DFT results

With DFT-r2SCAN, we obtain for Bi1 Ca3 Pd12 (P4/mmm) a total DOS at the Fermi energy calculated with SOC of 0.60 per eV per atom.
Calculations on As1 Mg1 Pt1 (F-43m) with DFT-r2SCAN yield an electron occupation of the 5d subshell per platinum atom of 9.2, a Pt 5d-band center vs. EF (occupied states) of -3.41 eV, an electron occupation of the 4s subshell per arsenic atom of 1.8, an As 4s-band center vs. EF (occupied states) of -11.21 eV, an electron occupation of the 4p subshell per arsenic atom of 3.9 and an As 4p-band center vs. EF (occupied states) of -3.72 eV.